TaRuIrCo (space group No. 47); r2SCAN meta-GGA; unit-cell volume (Z = 1): 55.00 Å³; volume per atom: 13.75 Å³
EuIn₂ (space group No. 74); GGA-PBE; conventional cell volume (12 atoms): 344.3 Å³; volume per atom: 28.69 Å³
Cd₂Hg₂ZnS₅ (space group No. 160); HISS+SOC; volume of the unit cell (hexagonal axes): 719.0 Å³; number of formula units Z: 3
ScMg₅ (space group No. 65); r2SCAN meta-GGA; unit cell volume: 273.1 Å³; number of atoms in the cell: 12; volume per atom: 22.76 Å³
ordered W₀.₅Mo₀.₅C (space group No. 174); PET-OMat-S (machine-learned potential); unit-cell volume (12 atoms): 134.0 Å³; volume per atom: 11.17 Å³
IrPb (space group No. 63); r2SCAN meta-GGA; cell volume (Z = 4): 168.8 Å³; volume per atom: 21.10 Å³
In₄NP₃ (space group No. 156); r2SCAN+SOC; volume of the unit cell (Z = 1): 184.5 Å³
ThRhGe (space group Pnma); r2SCAN meta-GGA; unit cell volume (Z = 4): 244.2 Å³
LiSrAl3N4 (space group P-1); GGA-PBE; unit cell volume (36 atoms): 421.9 Å³
In₅Sb (space group No. 65); r2SCAN+rVV10; unit cell volume: 317.4 Å³; number of formula units Z: 2
ZrRu₃Ge₂Si₂ (space group No. 6); SG4; volume of the unit cell (Z = 1): 116.4 Å³
La5YAu4Ga2 (space group I4mm); PET-OMat-S (machine-learned potential); unit-cell volume: 633.3 Å³; number of atoms in the cell: 24; volume per atom: 26.39 Å³